Computed values

Formula; Space group; Theory; Unit cell volume [Å³]; Number of formula units Z
SnSi4; C2/m; GFN1-xTB (tight binding); 472.4; 4